First-principles data

Ag2TeO4 (Pbam, orthorhombic) / r²SCAN / bulk/shear modulus ratio 5.85 / compressional wave velocity 4.15 km s⁻¹ / transverse speed of sound 1.55 km s⁻¹ / average sound velocity 1.76 km s⁻¹ / Debye characteristic temperature 220 K / minimum phonon thermal conductivity 0.71 W m-1 K-1
cubic CaSiO3 perovskite, calcium-site gadolinium, 1 in 8 / MS-B86bl (remark: doubtful: it includes the strain energy of another functional's geometry) / ΔE_sub 1.78 eV
CoZr2P2 (P6_3/mmc, hexagonal) / r²SCAN / ρ × λ (worst axis) 44.9 ×10⁻¹⁶ Ω m²
lanthanum oxide (0001) (P-3m1) on a cesium dichloroiodide (10-11) (R-3m) substrate / r2SCAN+rVV10 / ideal work of separation 0.54 J/m^2 / d_min (film–substrate) 1.99 Å / dipole-induced potential shift at the interface -1.53 eV
GeS2 (I-42d), interstitial H, in the growth that favours it most / r2SCAN with HSE06 band edges / E_form at the VBM (q = +1) -0.46 eV / E_form at the VBM (q = 0) 2.01 eV / E_form at the VBM (q = -1) 4.01 eV
VNbBaO6 (P3, trigonal), at 300 K / r²SCAN / median mean free path of heat carriers 12 nm / v_median of heat-carrying phonons 2.6 km s⁻¹ / median relaxation time of heat-carrying phonons 5.4 ps
In2CdSeS3(103) surface (Imm2, orthorhombic) / r²SCAN / surface energy γ 0.49 J/m^2
Bi3SbS6 (P21/m), holes / HSE06 with spin–orbit coupling / peak thermoelectric power factor per relaxation time at room temperature 9.2 ×10¹⁰ W/(m K² s) / peak thermoelectric power factor per relaxation time at 600 K 17 ×10¹⁰ W/(m K² s) / peak thermoelectric power factor per relaxation time at 900 K 22 ×10¹⁰ W/(m K² s)